Computed values

Crystal & Space group & System & Functional & Remark & Result & expt. \\
\hline
tetragonal CoCu$_{3}$Pt$_{4}$ & P4/mmm, tetragonal & - & MACE-MPA-0 (machine-learned potential) & - & frequency of the lowest Γ-point optical mode (negative values denote imaginary frequencies) 50.00 cm-1 & - \\
rhombohedral SnGe$_{4}$Se$_{4}$Te & R3m, rhombohedral & ε$_{biax}$ = +1.5% in the (0001) plane, all other strains zero & SevenNet-l3i5 (machine-learned potential) & - & frequency of the lowest Γ-point optical mode (negative values denote imaginary frequencies) 23.70 cm-1 & - \\
orthorhombic La$_{2}$CaNi$_{2}$ & Cmmm, orthorhombic & - & PBEsol & - & frequency of the lowest Γ-point optical mode (negative values denote imaginary frequencies) 57.33 cm-1; EPC constant λ 0.555; 300 K electron mean free path 3.636 nm & - \\
ZnSe & - & (110) in-plane biaxial strain of +1% & PBEsol & - & frequency of the lowest Γ-point optical mode (negative values denote imaginary frequencies) 202.7 cm-1; directionally averaged lattice thermal conductivity κ$_{L}$ at room temperature 18.29 W/mK; directionally averaged lattice thermal conductivity at room temperature without isotope scattering 19.24 W/mK & unstrained ZnSe (F-43m): thermal conductivity = 0.19 W/(cm K) (300 K, lattice part) \\
orthorhombic Hg$_{4}$CdSe$_{4}$Te & Imm2, orthorhombic & using the Hg$_{4}$ZnSe$_{4}$Te cell parameters & MACE-MPA-0 (machine-learned potential) & - & frequency of the lowest Γ-point optical mode (negative values denote imaginary frequencies) 11.44 cm-1 & - \\
InGaAsP & P-4m2 & +1.5% uniaxial strain along [001], other dimensions held & PBEsol & - & frequency of the lowest Γ-point optical mode (negative values denote imaginary frequencies) 49.09 cm-1 & - \\
NiAs-type SnCu & P63/mmc & - & HISS & - & frequency of the lowest Γ-point optical mode (negative values denote imaginary frequencies) 97.00 cm-1 & - \\
monoclinic NiPt$_{5}$Cu$_{4}$Ga$_{2}$ & C2/m, monoclinic & at 4 GPa & MACE-MPA-0 (machine-learned potential) & - & frequency of the lowest Γ-point optical mode (negative values denote imaginary frequencies) 42.80 cm-1 & - \\
monoclinic TaNS & C2/m, monoclinic & - & PBEsol & doubtful: it relaxed to a cell whose proportions differ from the given one's by over 8% & frequency of the lowest Γ-point optical mode (negative values denote imaginary frequencies) 38.47 cm-1; average ε$_{∞}$ 9.182; orientationally averaged refractive index in the long-wavelength limit 3.030 & - \\
rhombohedral GaAlP$_{2}$ & R$\bar{3}$m, rhombohedral & - & PET-OMAD-S (machine-learned potential) & - & frequency of the lowest Γ-point optical mode (negative values denote imaginary frequencies) 54.79 cm-1 & - \\
triclinic Zn$_{3}$CdBi$_{2}$P$_{2}$N$_{8}$ & P1, triclinic & using the Zn$_{3}$CdIn$_{2}$P$_{2}$N$_{8}$ cell parameters & HSE06 & - & frequency of the lowest Γ-point optical mode (negative values denote imaginary frequencies) 49.63 cm-1 & - \\
orthorhombic SrPdH$_{4}$ & Immm, orthorhombic & under +1.5% shear between [001] and [100] & vdW-DF2 & - & frequency of the lowest Γ-point optical mode (negative values denote imaginary frequencies) 92.23 cm-1 & - \\
CrMn2Ga & Fm-3m & +1.2% biaxial strain in the (001) plane & PET-OMat-S (machine-learned potential) & - & frequency of the lowest Γ-point optical mode (negative values denote imaginary frequencies) 149.9 cm-1 & - \\
cubic Cu$_{2}$Si & Fm$\bar{3}$m, cubic & using the Cu$_{2}$Ge cell parameters & PBEsol & - & frequency of the lowest Γ-point optical mode (negative values denote imaginary frequencies) 139.6 cm-1 & - \\
Cs2SrCaI2Br4 & I4/mmm & - & PBEsol & - & frequency of the lowest Γ-point optical mode (negative values denote imaginary frequencies) -31.78 cm-1 & - \\
ZnAl2SnN4 & I-4 & - & PBEsol & - & frequency of the lowest Γ-point optical mode (negative values denote imaginary frequencies) 166.9 cm-1; average ε$_{∞}$ 5.833; orientationally averaged refractive index in the long-wavelength limit 2.415 & - \\
tetragonal Ti$_{2}$MoAu & P4/mmm, tetragonal & - & PET-MAD-S 1.6 (machine-learned potential) & - & frequency of the lowest Γ-point optical mode (negative values denote imaginary frequencies) 114.7 cm-1 & - \\
Sc4GaN5 & R-3m & - & PET-MAD-S 1.6 (machine-learned potential) & - & frequency of the lowest Γ-point optical mode (negative values denote imaginary frequencies) 98.00 cm-1; directionally averaged lattice thermal conductivity κ$_{L}$ at room temperature 9.018 W/mK; lattice contribution to the thermal conductivity normal to the c axis at room temperature 11.06 W/mK; phonon thermal conductivity along the c-axis at room temperature 4.933 W/mK; directionally averaged lattice thermal conductivity at room temperature without isotope scattering 9.040 W/mK & - \\
tetragonal Ga$_{2}$AlBP$_{4}$ & P$\bar{4}$2m, tetragonal & - & HSE06 & - & frequency of the lowest Γ-point optical mode (negative values denote imaginary frequencies) 116.2 cm-1 & - \\
tetragonal MnFe$_{2}$ZnN & P4/mmm, tetragonal & ε$_{biax}$ = +2% in the (110) plane, all other strains zero & PET-OMat-S (machine-learned potential) & - & frequency of the lowest Γ-point optical mode (negative values denote imaginary frequencies) 160.9 cm-1 & - \\
orthorhombic ThOF$_{2}$ & Pmmn, orthorhombic & - & PBEsol & - & frequency of the lowest Γ-point optical mode (negative values denote imaginary frequencies) 29.02 cm-1 & - \\
Ir2NiPt2 & R-3m & - & PBEsol & - & frequency of the lowest Γ-point optical mode (negative values denote imaginary frequencies) 60.56 cm-1 & - \\
monoclinic TiGeO$_{4}$ & P2/c, monoclinic & - & PBEsol & - & frequency of the lowest Γ-point optical mode (negative values denote imaginary frequencies) 161.7 cm-1; directionally averaged lattice thermal conductivity κ$_{L}$ at room temperature 9.705 W/mK; directionally averaged lattice thermal conductivity at room temperature without isotope scattering 9.796 W/mK & - \\
tetragonal Mo$_{2}$IrSi$_{3}$ & P4/mmm, tetragonal & (110) in-plane biaxial strain of +1% & PBEsol & - & frequency of the lowest Γ-point optical mode (negative values denote imaginary frequencies) 56.12 cm-1 & - \\